Simulation summary

With r2SCAN, we obtain for Fe6CoIrPt [P-3m1] a density of 11.35 g/cm³, an energy above competing phases of 23 meV/atom, a cohesive energy of 5.24 eV/atom and a states at Fermi level of 0.46 per eV per atom.
With r2SCAN, we obtain for L21 Co2MnSi a permittivity at 633 nm (ε1) of 11 and a permittivity at 633 nm (ε2) of 9.4.